r2SCAN predicts that orthorhombic FeAl2 (Pnma, No. 62) has a (ρλ)_max (worst transport axis) of 34.4 ×10⁻¹⁶ Ω m².
r2SCAN+rVV10 predicts that monolayer BiOI on Al(110) has a work per unit area to rigidly separate the interface of 0.306 J/m^2, an equilibrium interlayer distance deq of 3.275 Å, a WF of the contact of 4.055 eV and a vacuum level shift on adding the 2D layer of 0.141 eV.
r2SCAN gives Li3Pt4Ge (Im-3m) a formation energy per atom of -0.65 eV atom⁻¹.
r2SCAN+rVV10 gives monoclinic C5H6ClNO4S2 (P21/c, No. 14) a formation energy relative to the convex hull of 211 meV per atom, an E_coh of 4.52 eV atom⁻¹ and a mass density of 1.79 g/cm³.
r2SCAN gives Ca4RhAg (C2/c) a bare conduction-electron plasma energy Ep of 2.98 eV, a smallest eigenvalue of the unscreened plasma frequency tensor of 2.73 eV, an energy of the lowest plasmon mode of 8.20 eV, a plasmonic quality factor −ε1/ε2 at 633 nm of 0.78, an αs (opaque sample) of 37 % and a VLT (10 nm film) of 46 %.
derived from AMSET without the carriers' screening of phonons (r2SCAN's bands fitted to HSE06's, with spin-orbit coupling), and from the phonons' Boltzmann equation (r2SCAN+rVV10) gives Mg3SbN (Pm-3m) a peak p-type ZT at 600 K with the lattice thermal conductivity scaled from 300 K of 0.114.
r2SCAN + SOC predicts that holes in the valence band of cubic perovskite BaZrO3 has a Seebeck coefficient at room temperature and a carrier concentration of 1e+18 cm⁻³ of 742 μV/K, a Seebeck coefficient at room temperature and a carrier concentration of 1e+19 cm⁻³ of 544 μV/K, a Seebeck coefficient at room temperature and a carrier concentration of 1e+20 cm⁻³ of 347 μV/K and a Seebeck coefficient at room temperature and a carrier concentration of 1e+21 cm⁻³ of 161 μV/K.
r2SCAN+U gives ZnMnF4 (P21/c) (at 300 K) a heat-carrier mean free path (median) of 11 nm, a κ-weighted median phonon speed of 2.7 km s⁻¹ and a median lifetime of heat-carrying phonons of 3.7 ps.
r2SCAN gives tetragonal Pt6SnTe2 (I4mm, No. 107) a shortest Pt–Te distance of 2.53 Å, a shortest Pt–Sn distance of 2.81 Å and a shortest Pt–Pt distance of 2.84 Å.
HSE06 predicts that monoclinic Ca3In2Sn4 (C2/m, No. 12) has a calculated band gap Eg of 0.00 eV.
r2SCAN gives tetragonal Co2MnS4 (P4122, No. 91) a shortest Co–S distance of 2.22 Å and a shortest Mn–S distance of 2.38 Å.
revTPSS predicts that orthorhombic Ca2TaO3 (Immm, No. 71) (external pressure of 8 GPa) has a DOS near EF (about ±0.2 eV) of 0.367 states/eV per atom.
r2SCAN gives YRh/Si (110) an interfacial energy of 0.16 J/m^2.
r2SCAN gives Na2PtSe2 (Cmc21) a centre wavenumber of the strongest Raman band of 182 cm-1, a percentage contribution of the strongest mode to the total integrated Raman intensity of 19, a Raman efficiency of the strongest peak of 870 ×10⁻⁹ per cm per sr, a differential Raman cross section per unit volume summed over all lines of 4500 ×10⁻⁹ per cm per sr and an orientationally averaged clamped-ion permittivity of 6.58.
r2SCAN gives tetragonal PrCoSb2 (P4/nmm, No. 129) a bulk modulus K of 73 GPa.
r2SCAN+rVV10 gives V (110) in contact with Ti2N (101) a W_sep of 3.99 J/m^2, a work of adhesion (limited to the metal's work of cohesion) of 3.99 J/m^2, a wetting angle of 68.7 degrees and an interlayer distance at the interface of 1.70 Å.
r2SCAN+rVV10 gives monoclinic Zn3Te2Se (Cc, No. 9) (remark: without LO-TO splitting) a maximum zone-center phonon frequency (no LO-TO splitting) of 211 cm-1.
r2SCAN+U gives tetragonal Ba2CeNbO6 (I4/m, No. 87) an ab-plane effective electron mass of 1.2 m_0 and an electron effective mass me* along the c direction of 0.57 m_0.
r2SCAN and r2SCAN+rVV10 predicts that triclinic P2S7 (P-1, No. 2) has a total (electronic + ionic) dielectric constant of 6.1.
r2SCAN gives Cu9Ag (Pmmm) a σ_abs/V for a small spherical nanoparticle in water at λ = 400–700 nm of 29 μm²/μm³ and a σ_abs/V for a small spherical nanoparticle in water at λ = 700–1350 nm of 1.2 μm²/μm³.
TM predicts that tetragonal Al2Sc2Zr (I4/mmm, No. 139) has a formation energy per atom of -0.17 eV atom⁻¹.
r2SCAN+rVV10 with HSE06 band edges gives hexagonal GaS (0001) contacted by tetragonal NbPd3 (101) (remark: this method failed a lab check: a barrier's change between two metals on one substrate) an electron barrier height of 1.17 eV and a hole barrier height of 1.11 eV.
r2SCAN predicts that orthorhombic NiPdSi2 (Pmc21, No. 26) has a ratio of the second-largest to the largest principal plasma energy of 0.86, a planar-surface αs of 45 %, a light transmittance τv of a layer of thickness 200 nm under daylight illumination of 0.00 %, a plasmonic quality factor −ε1/ε2 at 555 nm of 0.00, a reflectance at 555 nm of 49 % and an absolute reflectance anisotropy between polarizations at 555 nm of 8 points.
r2SCAN gives monoclinic SrAuTeO6 (C2, No. 5) a shortest Te–O distance of 1.90 Å, a shortest Au–O distance of 2.01 Å and a shortest Sr–O distance of 2.52 Å.
r2SCAN gives tetragonal SmPdSb2 (P4/nmm, No. 129) a width of the hyperbolic region of 0.00 eV and an interband ε2 averaged over 800–2500 nm of 38.
r2SCAN+rVV10 predicts that InAlS3 (Cmc21) (at 600 K) has a heat-carrier mean free path (median) of 13 nm, a κ-weighted median phonon speed of 2.5 km s⁻¹ and a median lifetime of heat-carrying phonons of 3.9 ps.
r2SCAN+D3(BJ)-ATM gives Cs2ScAlTe4 (C2) a lowest zone-center optical phonon frequency (negative if imaginary) of 26.03 cm-1, a mean clamped-ion dielectric constant of 4.484 and a static refractive index n(0) averaged over directions of 2.118.
r2SCAN predicts that orthorhombic YAgZn10 (Pmmm, No. 47) has a (ρλ)_max (worst transport axis) of 18.8 ×10⁻¹⁶ Ω m².
r2SCAN predicts that orthorhombic LaCoRu (Imma, No. 74) has a bulk modulus K of 99 GPa.
r2SCAN predicts that rhombohedral ZrCo5Al2 (R-3m, No. 166) (at the lattice parameters of VCo5Al2) (remark: doubtful) has a mean nearest-neighbour distance of 2.359 Å and a ⟨d⟩ from the Zr site to its 8 NNs of 2.511 Å.
r2SCANh predicts that SrGaAsO (P63mc) has a calculated smallest direct band-gap energy Eg,dir of 2.30 eV and a mass density of 4.99 g/cm³.
HISS gives SrMn2P2 (P-3m1) (remark: doubtful: it relaxed to a cell whose proportions differ from the given one's by over 8%) a calculated band gap Eg of 0.53 eV.